{"formula": "ordered Hf0.4Ti0.6N", "sg": "Immm", "xc": "PET-OMAD-S (machine-learned potential)", "conventional cell volume [Å³]": 204.2, "number of atoms in the cell": 20}